Simulation summary

Within HISS, Ta5Pt2 (space group I4/mmm) is found to have a density of states N(E) averaged over approximately EF ± 0.2 eV of 0.580 states/eV per atom.
Within r²SCAN, Ni1 P2 Zr2 (space group P63/mmc, No. 194) is found to have an unscreened intraband plasma energy of 2.43 eV, a minimum Drude plasma frequency over polarization directions of 2.31 eV, a lowest bulk plasmon energy of 19.42 eV, an absorptance averaged over the solar spectrum in the opaque limit of 46 %, a visible light transmission (VLT) through a 10 nm film of 20 % and a bandwidth of hyperbolic dispersion of 0.00 eV.
Within r²SCAN, Cu4 Ge2 Zr3 (space group P-62m, No. 189) is found to have an unscreened plasma frequency of 2.1 eV, an RMS Fermi speed of 0.27 ×10⁶ m/s, an electron–phonon coupling-weighted log-average phonon energy ħω_log of 17 meV, a root-mean-square phonon energy ħω_2 weighted by electron–phonon coupling of 20 meV, a λ⟨(ħω)²⟩ of 110 meV² and a median phonon energy weighted by α²F(ω)/ω of 18 meV.
Within r²SCAN, Ir3 La2 Sn5 (space group Cmc21, No. 36) is found to have a mean atomic volume of 22.3 Å³ per atom.
Within r²SCAN, Au1 N1 Nb2 (space group Cmcm, No. 63) is found to have an ε′(633 nm) of 0.48 and an ε″(633 nm) of 28.
Within r²SCAN, C3 Cs1 Se6 Ta6 (space group P-31m, No. 162) is found to have a shear modulus μ of 26 GPa and an elastic modulus of 67 GPa.
Within r²SCAN, O4 Pd1 Rb4 (space group C2/m, No. 12) is found to have a magnetization of 0.12 T and a spin polarization P at the Fermi energy of -100 %.
amorphous Sr0.8Ge0.2O1.2 on 4H-SiC was studied in r2SCAN with hybrid band edges (remark: a learned potential made the glass; this method failed a lab check: barrier for electrons), where its conduction-edge offset (Sr0.8Ge0.2O1.2 minus 4H-SiC) equals -0.154 eV.